Simulation summary

* Au5Ge in C2/m, No. 12: r2SCAN meta-GGA unit cell volume (Z = 2) 212.1 Å³, volume per atom 17.67 Å³
* Sc3Co4Al in I4/mmm, No. 139: r2SCAN meta-GGA volume of the unit cell (Z = 2) 230.4 Å³
* ScNbMo14 in Cmmm, No. 65: r2SCAN meta-GGA unit-cell volume 510.7 Å³, number of atoms in the cell 32
* TaNb2Au6In3 in Cmmm, No. 65: r2SCAN meta-GGA unit cell volume 444.1 Å³, number of formula units Z 2, volume per atom 18.50 Å³
* Ba2AuBi in I4/mmm, No. 139: r2SCAN+rVV10 cell volume (40 atoms) 1428 Å³
* ordered Sn0.375Si0.125Ge0.5 in R3, No. 146: r2SCAN meta-GGA volume of the conventional unit cell (hexagonal axes, 24 atoms) 590.5 Å³
* Cr2SiO7 in P1, No. 1: r2SCAN+U unit cell volume 120.0 Å³, number of formula units Z 1, volume per atom 12.00 Å³
* rhodium metal (Rh): DFT (PBE) volume of the unit cell 56.15 Å³, number of atoms in the cell 4
* calcium fluoride (CaF2) in Fm-3m, No. 225: PET-OMAD-S (machine-learned potential) unit-cell volume (Z = 4) 159.1 Å³
* Ti3V3Al2C4 in P-3m1, No. 164: SevenNet-l3i5 (machine-learned potential) unit cell volume 144.0 Å³, number of formula units Z 1
* TaV2 Laves phase in Fd-3m, No. 227: r2SCAN meta-GGA conventional cell volume (Z = 8) 358.0 Å³
* CsGdZnTe3 in Cmcm, No. 63: AM05 unit cell volume 880.3 Å³, number of atoms in the cell 24